Crystal & Symmetry & Functional & Mean net atomic charge of Co from Bader analysis [e] & Mean net atomic charge of Pd from Bader analysis [e] & Mean net atomic charge of Pt from Bader analysis [e] \\
\hline
tetragonal Co3PdPt12 & P4/mmm & r2SCAN & 0.79 & 0.16 & -0.21 \\